Simulation summary

r²SCAN+U run on Rb2BaPu2O7 (space group I4/mmm, #139) finished: cell volume = 428.4 Å³, number of atoms in the cell = 24
MACE-MPA-0 (machine-learned potential) run on Y2InGaO6 (space group R3, #146) finished: cell volume (hexagonal axes) = 398.0 Å³, number of formula units Z = 3, volume per atom = 13.27 Å³
r2SCAN run on Y5SiSe5 (space group C2/m, #12) finished: cell volume (22 atoms) = 578.8 Å³
PET-OMAD-S (machine-learned potential) run on BaGa2Te4 (space group P4/nbm, #125) finished: cell volume = 469.0 Å³, number of formula units Z = 2, volume per atom = 33.50 Å³
r2SCAN run on MnAlSi2 (space group Cmcm, #63) finished: cell volume (Z = 4) = 203.7 Å³, volume per atom = 12.73 Å³
r2SCAN run on Mo2O3 (space group R-3c) finished: cell volume (hexagonal axes) = 313.8 Å³, number of atoms in the cell = 30
OFR2 run on CaAu2Ge2 (space group I4/mmm, #139) finished: cell volume (Z = 2) = 201.2 Å³, volume per atom = 20.12 Å³
r2SCAN run on In6GaAs2PSb4 (space group Cm, #8) finished: cell volume (Z = 2) = 862.3 Å³
r²SCAN+rVV10 run on NiCoSe2 (space group P-4m2, #115) finished: cell volume = 73.32 Å³, number of atoms in the cell = 4, volume per atom = 18.33 Å³
PBEsol run on In2BiSbSe4 (space group C2/m) finished: cell volume (16 atoms) = 425.7 Å³
LDA run on Sn2Ge5Si5 (space group P3m1, #156) finished: cell volume (Z = 1) = 270.1 Å³, volume per atom = 22.51 Å³
PBE run on Ba3Hf2SnO9 (space group P4/mmm, #123) finished: cell volume = 221.7 Å³, number of formula units Z = 1